PET-OMAD-S (machine-learned potential) gives In2GaNAs2 in No. 44 a volume of the conventional unit cell (12 atoms) of 256.5 Å³ and a volume per atom of 21.37 Å³. HISS predicts that Fe8Co4GaGe3 in No. 215 (remark: doubtful) has a unit cell volume (Z = 1) of 206.3 Å³. r2SCAN+U gives V2OCl2 in No. 70 a unit cell volume (Z = 8) of 682.0 Å³. r2SCAN gives K2WO4 (dipotassium tungstate) in No. 12 a cell volume V of 511.3 Å³ and a number of atoms in the cell of 28.